Crystal & Symmetry & Method & Result \\
\hline
tetragonal Ru4RhAl5 & P4/mmm & DFT (r2SCAN) & SC gap 0.019 meV; London length λL 35 nm; coherence length in the superconducting state 4700 nm; electronic specific heat coefficient γ including electron-phonon enhancement 21 mJ/(K² mol of formula units); electronic density of states N(EF) for both spin directions 0.67 per eV per atom; ħΩ_p 6.6 eV \\
trigonal Hf2NbC3 & P-3m1 & PBEsol + spin-orbit coupling & SC gap 0.25 meV; relative spread of the superconducting gap 33 %; London length λL 51 nm; coherence length in the superconducting state 350 nm; electronic specific heat coefficient γ including electron-phonon enhancement 5.6 mJ/(K² mol of formula units); electronic density of states N(EF) for both spin directions 0.27 per eV per atom \\
hexagonal Au2InGa2 & P6_3/mmc & PBEsol + spin-orbit coupling & SC gap 0.061 meV; London length λL 39 nm; coherence length in the superconducting state 2100 nm; electronic specific heat coefficient γ including electron-phonon enhancement 6.2 mJ/(K² mol of formula units); electronic density of states N(EF) for both spin directions 0.36 per eV per atom; ħΩ_p 6.1 eV \\
tetragonal LaOsSi3 & I4mm & PBEsol + spin-orbit coupling & SC gap 0.14 meV; relative spread of the superconducting gap 46 %; London length λL 61 nm; coherence length in the superconducting state 530 nm; electronic specific heat coefficient γ including electron-phonon enhancement 7.2 mJ/(K² mol of formula units); electronic density of states N(EF) for both spin directions 0.42 per eV per atom \\
hexagonal Mg4RuIrGe2 & P-6m2 & PBEsol + spin-orbit coupling & SC gap 0.24 meV; relative spread of the superconducting gap 83 %; London length λL 52 nm; coherence length in the superconducting state 290 nm; electronic specific heat coefficient γ including electron-phonon enhancement 17 mJ/(K² mol of formula units); electronic density of states N(EF) for both spin directions 0.59 per eV per atom \\
tetragonal Hf2Nb2Zn & I4/mmm & PBEsol + spin-orbit coupling & SC gap 0.93 meV; relative spread of the superconducting gap 36 %; London length λL 52 nm; coherence length in the superconducting state 50 nm; electronic specific heat coefficient γ including electron-phonon enhancement 24 mJ/(K² mol of formula units); electronic density of states N(EF) for both spin directions 1.12 per eV per atom \\
hexagonal Ti5Si3C & P6_3/mcm & DFT (r2SCAN) & SC gap 0.47 meV; relative spread of the superconducting gap 50 %; London length λL 79 nm; coherence length in the superconducting state 87 nm; electronic specific heat coefficient γ including electron-phonon enhancement 19 mJ/(K² mol of formula units); electronic density of states N(EF) for both spin directions 0.55 per eV per atom \\